{"compound": "In₂PdMg₈", "space_group": "Immm", "method": "r²SCAN", "modulus of the indium nuclear quadrupole coupling e²Qq/h [MHz]": 72.9, "maximum indium nuclear quadrupole resonance (NQR) frequency [MHz]": 12.2}
{"compound": "CuCoScSi₂", "space_group": "I4̄m2", "method": "r²SCAN", "modulus of the cobalt nuclear quadrupole coupling e²Qq/h [MHz]": 25.3, "maximum cobalt nuclear quadrupole resonance (NQR) frequency [MHz]": 5.42, "copper electric field gradient (Vzz) [×10²¹ V/m²]": 0.20, "asymmetry parameter η of the Cu EFG tensor": 0.00, "modulus of the copper nuclear quadrupole coupling e²Qq/h [MHz]": 1.08, "maximum copper nuclear quadrupole resonance (NQR) frequency [MHz]": 0.539}
{"compound": "MnRbCsBr₄", "space_group": "P2₁/m", "method": "r²SCAN+U+rVV10", "modulus of the rubidium nuclear quadrupole coupling e²Qq/h [MHz]": 9.36, "maximum rubidium nuclear quadrupole resonance (NQR) frequency [MHz]": 5.02, "manganese electric field gradient (Vzz) [×10²¹ V/m²]": -1.04, "asymmetry parameter η of the Mn EFG tensor": 0.89, "modulus of the manganese nuclear quadrupole coupling e²Qq/h [MHz]": 8.29, "maximum manganese nuclear quadrupole resonance (NQR) frequency [MHz]": 2.23}
{"compound": "Ga₃InPd₄", "space_group": "R3", "method": "r²SCAN", "modulus of the gallium nuclear quadrupole coupling e²Qq/h [MHz]": 26.5, "maximum gallium nuclear quadrupole resonance (NQR) frequency [MHz]": 13.3}